First-principles data

AgCu12Ge2Ni in Imm2 / PBEsol / cell volume V 385.3 Å³ / number of atoms in the cell 32 / volume per atom 12.04 Å³
CoFe3MnPd in P3m1 / MACE-MPA-0 (machine-learned potential) / unit cell volume 75.64 Å³ / number of formula units Z 1
K2O3Si in Cmc21 / PBE / cell volume (24 atoms) 415.7 Å³
BGeMn3 in Pm-3m / r2SCAN / unit cell volume 68.95 Å³ / number of atoms in the cell 5 / volume per atom 13.79 Å³
BCu2Mg2Pt4 in I4/mmm / r2SCAN / unit cell volume (Z = 2) 250.2 Å³
BFe in Cmcm / MACE-MPA-0 (machine-learned potential) / unit-cell volume 62.60 Å³ / number of formula units Z 4
Cd2HgS4Zn in Pmm2 / r²SCAN+SOC / unit cell volume 190.8 Å³ / number of formula units Z 1 / volume per atom 23.84 Å³
LiNiO2 in C2/m / PBE / volume of the unit cell (Z = 2) 69.08 Å³